DFT results

## Cu10ZnAl6 (P-31m)
r2SCAN results
plasma frequency: 5.58 eV
rms Fermi velocity: 8.85 ×10⁵ m/s
resistivity times mean free path: 15.3 ×10⁻¹⁶ Ω m²
lowest plasma frequency: 5.30 eV
highest plasma frequency: 6.10 eV
resistivity times mean free path along best axis: 13.4 ×10⁻¹⁶ Ω m²